DFT results

With HSE06, we obtain for Cd2OTe (No. 122) a cell volume (Z = 4) of 381.0 Å³. With SCAN, we obtain for SnFe4Ti3 (No. 123) a cell volume of 105.2 Å³, a number of atoms in the cell of 8 and a volume per atom of 13.15 Å³. Calculations on Fe3CoRh4As8 (Cm) with r2SCAN yield a cell volume of 460.6 Å³ and a number of formula units Z of 2. With HSE06, we obtain for Ag2GeSiTe4 (No. 42) a cell volume of 989.6 Å³ and a number of formula units Z of 4. Calculations on Pb2Si3C5 (No. 8) with PBE yield a cell volume of 266.5 Å³ and a number of atoms in the cell of 20. Calculations on Cu2Bi2YO4Te2 (No. 139) with r2SCAN+rVV10 yield a cell volume (Z = 2) of 397.5 Å³ and a volume per atom of 18.07 Å³. With PET-MAD-S 1.6 (machine-learned potential), we obtain for Lu2Si2O7 (No. 12) a cell volume (22 atoms) of 275.0 Å³. Calculations on double perovskite La2MgGeO6 with r2SCAN yield a cell volume (hexagonal axes, 30 atoms) of 351.6 Å³ and a volume per atom of 11.72 Å³. With PBE, we obtain for cubic SnRb2I6 a cell volume of 1676 Å³, a number of atoms in the cell of 36 and a volume per atom of 46.56 Å³. Calculations on Cr5Ta (No. 65) with PBEsol yield a cell volume of 147.3 Å³, a number of formula units Z of 2 and a volume per atom of 12.27 Å³. With r2SCAN, we obtain for Hf3Nb2C5 (R-3m) a cell volume (hexagonal axes, Z = 3) of 358.4 Å³. Calculations on Tl2Hf5N3 (No. 166) with r2SCAN yield a cell volume (hexagonal axes) of 472.0 Å³ and a number of atoms in the cell of 30.